[a learned potential, harmonic, at constant volume, on a structure that the potential relaxed and DFT didn't] HgTlSi5As3 (space group P3m1, no. 156): harmonic phonon heat capacity at 298 K calculated with a machine-learned potential = 219 J/(mol K)
[a learned potential, harmonic, at constant volume, on a structure that the potential relaxed and DFT didn't] SrCa2WO6 (space group R3): harmonic phonon heat capacity at 298 K calculated with a machine-learned potential = 196 J/(mol K)
[a learned potential, harmonic, at constant volume, on a structure that the potential relaxed and DFT didn't] BaNiGeN (space group P4/nmm, no. 129), element: N: harmonic phonon heat capacity at 298 K calculated with a machine-learned potential = 89.6 J/(mol K)
[a learned potential, harmonic, at constant volume, on a structure that the potential relaxed and DFT didn't] Hf2MoGe2 (space group P4/mbm, no. 127), element: Ge: harmonic phonon heat capacity at 298 K calculated with a machine-learned potential = 117.0 J/(mol K)